- KPF₆ [P4/nmm]: r²SCAN+rVV10 magnetic moment per atom 0.00 μB per atom